r²SCAN predicts that the (010) surface plane of orthorhombic SrNi2P4 (Fddd, #70) (terminated by 2 P over SrNi2) has an outward displacement of the outermost P atoms relative to the slab centre of 0.07 Å.
r²SCAN gives the (010) surface plane of orthorhombic CeOs2B2 (Fddd, #70) (terminated by B over CeOs2) an outward displacement of the outermost B atoms relative to the slab centre of -0.22 Å.
r²SCAN predicts that the (10-10) surface plane of hexagonal Sc2O2S (P6_3/mmc, #194) (terminated by half a layer of S over ScO) has an outward displacement of the outermost S atoms relative to the slab centre of 0.04 Å.
r²SCAN gives the (10-10) surface plane of rhombohedral Zr3ON (R-3, #148) (terminated by Zr3ON over Zr3ON) an outward displacement of the outermost Zr atoms relative to the slab centre of -0.10 Å, an outward displacement of the outermost N atoms relative to the slab centre of -0.12 Å and an outward displacement of the outermost O atoms relative to the slab centre of -0.11 Å.
r²SCAN predicts that the (210) surface of ZrCuGe (Pnma) (ending in Ge over Zr) has an outward displacement of the outermost Ge atoms relative to the slab centre of 0.01 Å.
r²SCAN predicts that the (111) surface plane of beta1-Cu3Al (terminated by half a layer of Cu over Cu and Al) has an outward displacement of the outermost Cu atoms relative to the slab centre of -0.30 Å.
r2SCAN+U+rVV10 predicts that the (001) surface of CrOF (Pmmn) (ending in F over Cr) has an outward displacement of the outermost F atoms relative to the slab centre of 0.00 Å.
r2SCAN+rVV10 predicts that the (011) surface plane of orthorhombic Ba3Al2P4 (Pnma, #62) (terminated by Ba over P) has an outward displacement of the outermost Ba atoms relative to the slab centre of -0.13 Å.
r2SCAN+rVV10 gives the (010) surface of Rb2Se3 (Cmc21) (ending in Rb over Rb and 2 Se) an outward displacement of the outermost Rb atoms relative to the slab centre of -0.17 Å.
r²SCAN predicts that the (10-14) surface plane of rhombohedral Ni3Cu (R-3m, #166) (terminated by Ni3Cu over Ni3Cu) has an outward displacement of the outermost Ni atoms relative to the slab centre of -0.04 Å and an outward displacement of the outermost Cu atoms relative to the slab centre of 0.06 Å.
r2SCAN+U predicts that the (001) surface plane of triclinic FeSnF4 (P-1, #2) (terminated by Sn over 2 F) has an outward displacement of the outermost Sn atoms relative to the slab centre of -0.35 Å.
r2SCAN+U gives the (10-11) surface plane of trigonal Mn4B2S6O25 (P-3, #147) (terminated by O (out of MnO3) over half a layer of O, S, MnO2 (out of MnO3) and O) an outward displacement of the outermost O atoms relative to the slab centre of -0.07 Å.
r²SCAN predicts that the (10-10) surface of Zr5NiSb3 (P63/mcm) (ending in Sb over Zr) has an outward displacement of the outermost Sb atoms relative to the slab centre of 0.11 Å.
r²SCAN predicts that the (010) surface of SrGaTeO5 (C2/c) (ending in half a plane of Te over 3 O) has an outward displacement of the outermost Te atoms relative to the slab centre of -0.27 Å.
r2SCAN+rVV10 predicts that the (021) surface plane of orthorhombic CsSmMnSe3 (Cmcm, #63) (terminated by half a layer of Sm over Se) has an outward displacement of the outermost Sm atoms relative to the slab centre of -0.38 Å.
r²SCAN predicts that the (10-11) surface plane of hexagonal W2N (P6_3/mmc, #194) (terminated by N over W) has an outward displacement of the outermost N atoms relative to the slab centre of -0.19 Å.
r2SCAN+rVV10 gives the (100) surface plane of monoclinic Bi4Te5Se (C2/m, #12) (terminated by BiTe2 over Bi) an outward displacement of the outermost Bi atoms relative to the slab centre of -0.30 Å.
r2SCAN+rVV10 gives the (012) surface plane of orthorhombic CsAuTe (Pmma, #51) (terminated by Te over Cs) an outward displacement of the outermost Te atoms relative to the slab centre of -0.10 Å.
r²SCAN gives the (010) surface plane of orthorhombic Y3Zn4Si4 (Immm, #71) (terminated by Y3Zn4Si4 over Y3Zn4Si4) an outward displacement of the outermost Si atoms relative to the slab centre of 0.02 Å.
r²SCAN gives the (110) surface plane of cubic LiCu2Si (Fm-3m, #225) (terminated by LiCu2Si over LiCu2Si) an outward displacement of the outermost Li atoms relative to the slab centre of 0.39 Å, an outward displacement of the outermost Si atoms relative to the slab centre of 0.00 Å and an outward displacement of the outermost Cu atoms relative to the slab centre of -0.18 Å.
r²SCAN gives the (102) surface of La2InGa (P4/mmm) (ending in La2InGa over La2InGa) an outward displacement of the outermost In atoms relative to the slab centre of -0.09 Å and an outward displacement of the outermost Ga atoms relative to the slab centre of -0.20 Å.
r²SCAN predicts that the (101) surface plane of tetragonal CaCo2Si2 (I4/mmm, #139) (terminated by Si over Co) has an outward displacement of the outermost Si atoms relative to the slab centre of 0.07 Å.
r2SCAN+rVV10 gives the (211) surface plane of B2 BaS (terminated by BaS over BaS) an outward displacement of the outermost S atoms relative to the slab centre of -0.01 Å and an outward displacement of the outermost Ba atoms relative to the slab centre of -0.17 Å.
r²SCAN predicts that the (11-20) surface of Na6CoS4 (P63mc) (ending in Na (out of NaS) over S (out of NaS), Na, Na2CoS2, Na, NaS, NaS and Na) has an outward displacement of the outermost Na atoms relative to the slab centre of -0.10 Å.
r²SCAN predicts that the (100) surface of Mn2Ga2Ge (C2/m) (ending in half a plane of Ge over MnGa) has an outward displacement of the outermost Ge atoms relative to the slab centre of -0.14 Å.
r²SCAN gives the (010) surface plane of orthorhombic GeO2 (Pna2_1, #33) (terminated by O over Ge, O and O) an outward displacement of the outermost O atoms relative to the slab centre of -0.02 Å.
r²SCAN predicts that the (100) surface plane of monoclinic MgMo2O7 (P2_1/c, #14) (terminated by O over O and Mo) has an outward displacement of the outermost O atoms relative to the slab centre of -0.25 Å.
r²SCAN gives the (001) surface plane of tetragonal Ba3Er2O5Cl2 (I4/mmm, #139) (terminated by Cl over Ba) an outward displacement of the outermost Cl atoms relative to the slab centre of 0.00 Å.
r²SCAN predicts that the (010) surface plane of orthorhombic Zn2BeO3 (Imm2, #44) (terminated by Zn over O) has an outward displacement of the outermost Zn atoms relative to the slab centre of -0.20 Å.
r²SCAN gives the (110) surface of Co3In2O8 (C2/m) (ending in O over O and In) an outward displacement of the outermost O atoms relative to the slab centre of 0.01 Å.
r²SCAN gives the (010) surface of HoCoGe2 (Cmcm) (ending in Ge over Ho) an outward displacement of the outermost Ge atoms relative to the slab centre of -0.06 Å.
r²SCAN gives the (101) surface plane of orthorhombic SrPtIn (Pnma, #62) (terminated by SrPt over Sr) an outward displacement of the outermost Pt atoms relative to the slab centre of -0.33 Å and an outward displacement of the outermost Sr atoms relative to the slab centre of 0.07 Å.